DFT results

| formula | symmetry | method | result |
|---|---|---|---|
| La2CuIn8 | #123 | r2SCAN | energy above the convex hull 17 meV atom⁻¹; atomization energy per atom 3.25 eV/atom; total density of states (TDOS) at E_F 0.41 per eV per atom; unrenormalized Sommerfeld coefficient γ_0 10.6 mJ/(mol K²); crystal density 7.48 g/cm3 |
| MoRh5Ga4 | #123 | r2SCAN | energy above the convex hull 20 meV atom⁻¹; atomization energy per atom 5.02 eV/atom; total density of states (TDOS) at E_F 0.43 per eV per atom; unrenormalized Sommerfeld coefficient γ_0 10.1 mJ/(mol K²); crystal density 10.77 g/cm3 |
| TiMnRuRh | #216 | r2SCAN | energy above the convex hull 56 meV atom⁻¹; atomization energy per atom 5.50 eV/atom; total density of states (TDOS) at E_F 0.86 per eV per atom; unrenormalized Sommerfeld coefficient γ_0 8.12 mJ/(mol K²); crystal density 8.98 g/cm3 |
| La3IrAl3Ge2 | #189 | r2SCAN | energy above the convex hull 50 meV atom⁻¹; atomization energy per atom 5.03 eV/atom; total density of states (TDOS) at E_F 0.27 per eV per atom; unrenormalized Sommerfeld coefficient γ_0 5.76 mJ/(mol K²); crystal density 6.83 g/cm3; formation energy per atom including spin-orbit coupling -0.872 eV/atom |